LAK gives NdO6PbTaZn (F-43m) a cell volume V of 524.1 Å³ and a number of formula units Z of 4. vdW-DF-C09 predicts that rock-salt OZn has a cell volume V of 76.94 Å³, a number of atoms in the cell of 8 and a volume per atom of 9.617 Å³. MACE-MPA-0 (machine-learned potential) gives Al3O4 (Imma) (remark: doubtful: it relaxed to a cell whose proportions differ from the given one's by over 8%) a cell volume V of 269.9 Å³ and a number of formula units Z of 4. r2SCAN meta-GGA gives imiterite (Ag2HgS2) a cell volume V (10 atoms) of 207.5 Å³ and a volume per atom of 20.75 Å³. revTPSS predicts that Au2P (Fd-3m) has a cell volume V (24 atoms) of 443.4 Å³ and a volume per atom of 18.48 Å³. r2SCAN meta-GGA gives Ag2PdSr8 (C2/m) a cell volume V (22 atoms) of 961.0 Å³. DFT (PBE) predicts that B6Yb (Pm-3m) has a cell volume V of 70.07 Å³ and a number of formula units Z of 1. DFT (PBEsol) gives SrScSn2Si2 (Amm2) a cell volume V of 273.1 Å³, a number of formula units Z of 2 and a volume per atom of 22.76 Å³.